K4U3S10 (I4mm); r2SCAN+rVV10; DOS spin polarization at E_F -26 %
K3Cu2NiF9 (P-3m1); r2SCAN+U; DOS spin polarization at E_F -100 %